r²SCAN run on SrMg9Ga3(021) surface (C2/m), half a layer of Mg termination above Mg and MgGa3 finished: work function φ = 3.7 eV
r²SCAN run on BaSrTiRuO6 (F-43m), [111] axis strained uniaxially by +1.5% finished: lattice constant a = 7.935 Å, mass per unit volume = 6.248 g/cc, mean nearest-neighbor separation = 2.138 Å, d_min(Ti–first shell) = 1.973 Å, distance from Ti to its farthest first-shell neighbor = 1.973 Å, average transverse strain = -0.394 %
r²SCAN run on BaCdGaF7 (C2/c) finished: ΔE(VB1–VB2) = 0.00 eV
r²SCAN run on Zn2SnGeP4 (I-4) finished: n-type DOS effective mass = 0.44 mₑ, N_c at room temperature = 7.4e+18 cm^-3, energy offset of the second conduction band from the first = 0.22 eV, effective mass of holes = 0.41 mₑ, hole density-of-states effective mass = 1.4 mₑ, 300 K effective density of valence-band states N_V = 4e+19 cm^-3